DFT results

Compound & Symmetry & Case & Theory & Remark & Result \\
\hline
MgCu2SnSe4 & P-42m & - & LDA & doubtful: the average over energy may be far from the value at the Fermi level itself, and can even change the other way & mean density of states in a window of roughly ±0.4 eV centred on EF 0.232 states/eV per atom \\
SnPtHf₆ & Pm3̄, no. 200 & neutral Hf on the Pt site, supercell size: 32 atoms & HSE06 & - & mean density of states in a window of roughly ±0.4 eV centred on EF 0.818 states/eV per atom \\
ScAl₃ (scandium trialuminide) & R3̄m, no. 166 & - & HSE06 & - & mean density of states in a window of roughly ±0.4 eV centred on EF 0.285 states/eV per atom \\
TiZr₇N₈ & P4/mmm, no. 123 & neutral vacancy on the N sublattice (site 3 of 4), supercell size: 32 atoms & LDA & - & mean density of states in a window of roughly ±0.4 eV centred on EF 0.370 states/eV per atom \\
Sn₄Cu₃AgNi₈ & P4/mmm, no. 123 & - & r2SCAN+SOC & - & mean density of states in a window of roughly ±0.4 eV centred on EF 0.540 states/eV per atom \\
BiAu₄In₂Sb & Amm2, no. 38 & uniaxially strained by +1.6% along [010] & r2SCAN & - & mean density of states in a window of roughly ±0.4 eV centred on EF 0.375 states/eV per atom; uniaxial stress σ (positive in tension) 0.167 GPa \\
Rh₈La₃Sr & R3m, no. 160 & neutral vacancy on the Rh sublattice (site 1 of 4), supercell size: 36 atoms & PBEsol & - & mean density of states in a window of roughly ±0.4 eV centred on EF 0.760 states/eV per atom \\
Al₂TaTi₅C₄ & P3̄m1, no. 164 & neutral vacancy on the C sublattice (next to 6 Ti), supercell size: 48 atoms & AM05 & - & mean density of states in a window of roughly ±0.4 eV centred on EF 0.403 states/eV per atom \\
ZnAgNi₁₁Sb₃ & P4mm, no. 99 & - & BEEF-vdW & - & mean density of states in a window of roughly ±0.4 eV centred on EF 0.779 states/eV per atom \\
W₃TaS₂Se₆ & Pmm2, no. 25 & Br substituting for Se (site 1 of 3), 1 of 12 replaced & optB88-vdW & - & mean density of states in a window of roughly ±0.4 eV centred on EF 0.258 states/eV per atom \\
Zr₃Hf₄C₃N₄ & Cm, no. 8 & P substituting for C (site 2 of 3), 1 of 9 replaced & SOGGA11 & - & mean density of states in a window of roughly ±0.4 eV centred on EF 0.255 states/eV per atom \\
CuNi₂Sc₃ & P3̄m1, no. 164 & -0.8% isotropic strain within the (0001) plane & HISS & - & mean density of states in a window of roughly ±0.4 eV centred on EF 0.497 states/eV per atom; E_strained − E_unstrained 1.160 meV atom⁻¹; mean biaxial stress (tension positive) -1.414 GPa \\
Hf3Ir2CuAl3 & P31m & Au substituting for Ir, 1 in 6 & PBEsol & - & mean density of states in a window of roughly ±0.4 eV centred on EF 0.334 states/eV per atom \\
Ga₄HgZnAg₂La₂ & C222, no. 21 & - & GAM & - & mean density of states in a window of roughly ±0.4 eV centred on EF 0.549 states/eV per atom; ΔE_mix vs. I4̄m2 LaAgZnGa₂ and I4̄m2 LaAgHgGa₂ 0.558 meV atom⁻¹ \\
Cr₂WV & P4/mmm, no. 123 & Mo substituting for W, 1 of 8 replaced & HSE06 & - & mean density of states in a window of roughly ±0.4 eV centred on EF 0.487 states/eV per atom \\
GaTa₆Sb & Pm3̄, no. 200 & Nb substituting for Ta, 1 of 24 replaced & PBEsol & - & mean density of states in a window of roughly ±0.4 eV centred on EF 0.975 states/eV per atom \\
Sc₄GeTe₃ & Cmmm, no. 65 & Sb substituting for Ge, 1 of 4 replaced & HSE06 & - & mean density of states in a window of roughly ±0.4 eV centred on EF 0.400 states/eV per atom \\
Co3PtAl4 & P4/mmm & Zn substituting for Al, 1 in 16 & r2SCAN+SOC & - & mean density of states in a window of roughly ±0.4 eV centred on EF 0.456 states/eV per atom \\
TiCuAl5 & R3m & Ge substituting for Al (site 4 of 5), 1 in 20 & HSEsol & - & mean density of states in a window of roughly ±0.4 eV centred on EF 0.467 states/eV per atom \\
MoZrCN & P31m, no. 157 & - & PBEsol & - & mean density of states in a window of roughly ±0.4 eV centred on EF 0.462 states/eV per atom; polycrystalline shear modulus in the Voigt-Reuss-Hill approximation 109.0 GPa; VRH-averaged elastic modulus E 286.2 GPa; C11 369.6 GPa; C12 208.0 GPa; C13 163.8 GPa \\
tetragonal AlPt₃ & P4/mbm, no. 127 & Si substituting for Pt (site 3 of 3), 1 of 24 replaced & PBEsol & - & mean density of states in a window of roughly ±0.4 eV centred on EF 0.406 states/eV per atom \\
Cu₂GeTe₃ (copper germanium telluride) & Cm, no. 8 & Ir substituting for Ge, 1 of 5 replaced & r2SCAN+SOC & - & mean density of states in a window of roughly ±0.4 eV centred on EF 0.277 states/eV per atom \\
Ni₃Pt₅Co₂Si₅ & R3m, no. 160 & - & r2SCAN & - & mean density of states in a window of roughly ±0.4 eV centred on EF 0.773 states/eV per atom \\
Ti4Nb3N7 & C2/m & neutral N vacancy (site 4 of 4), 42-atom cell & HSE06 & - & mean density of states in a window of roughly ±0.4 eV centred on EF 0.287 states/eV per atom \\
PdPt₆CaSr₂B₂ & C2/m, no. 12 & Cu substituting for Pt, 1 of 18 replaced & HSEsol & - & mean density of states in a window of roughly ±0.4 eV centred on EF 0.197 states/eV per atom \\
MoHfZr₄N₆ & C2/m, no. 12 & - & PBEsol & - & mean density of states in a window of roughly ±0.4 eV centred on EF 0.327 states/eV per atom; polycrystalline shear modulus in the Voigt-Reuss-Hill approximation 73.14 GPa; VRH-averaged elastic modulus E 192.0 GPa; Poisson's ratio from the Hill-averaged bulk and shear moduli 0.312; speed of sound (longitudinal, polycrystalline) 5.922 km/s; transverse acoustic velocity vT in polycrystalline form 3.093 km/s \\
Sc₄Si₃ & I4̄3d, no. 220 & neutral B interstitial defect, supercell size: 28 atoms & rSCAN & - & mean density of states in a window of roughly ±0.4 eV centred on EF 0.428 states/eV per atom \\
NiV₂Si₂ & C2/m, no. 12 & - & SOGGA & - & mean density of states in a window of roughly ±0.4 eV centred on EF 0.656 states/eV per atom \\
GaInNi₄Ti₆ & I4/mmm, no. 139 & - & WC & - & mean density of states in a window of roughly ±0.4 eV centred on EF 1.102 states/eV per atom \\
InBiSb₂Te₆ & C2, no. 5 & 58% unlike-species pairs, C2 ordering & TM & - & mean density of states in a window of roughly ±0.4 eV centred on EF 0.452 states/eV per atom \\
Al₃AgMn₂ & P4/mmm, no. 123 & neutral Ag on the Al site (next to 4 Ag, 4 Al and 4 Mn), supercell size: 24 atoms & r2SCAN+rVV10 & - & mean density of states in a window of roughly ±0.4 eV centred on EF 0.440 states/eV per atom; spin polarisation of the electronic states near the Fermi level -18.52 %; cell spin magnetic moment 21.64 Bohr magnetons; largest local magnetic moment (spin contribution) 2.936 Bohr magnetons \\
Hf2Ta2NbC5 & I4/mmm & - & PBEsol & - & mean density of states in a window of roughly ±0.4 eV centred on EF 0.289 states/eV per atom \\